Computed values

Compound  Space group  Functional  Result
Co₁₃Au₂  P-1, triclinic  r²SCAN  cell volume V (15 atoms) 179.6 Å³
InGa₅P₂Sb₄  P3m1, trigonal  N12  cell volume V (12 atoms) 317.0 Å³